Simulation summary

| crystal | symmetry | method | result |
|---|---|---|---|
| Cu₃ScO₆ | Cmmm | r²SCAN | vib. entropy (50 K) 7 J/(mol K); vib. entropy (100 K) 33 J/(mol K); vib. entropy (200 K) 105 J/(mol K); vib. entropy (298 K) 171 J/(mol K); vib. entropy (600 K) 320 J/(mol K); vib. entropy (1000 K) 442 J/(mol K) |
| CaAu₄Al₄ | P4₂/nmc | r²SCAN | E_hull 73 meV atom⁻¹; E_coh 3.88 eV per atom; DOS at the Fermi level 0.32 per eV per atom; unenhanced Sommerfeld coefficient γ 6.84 mJ/(mol K²); density 8.98 g/cm³; SOC-corrected formation energy -0.557 eV per atom |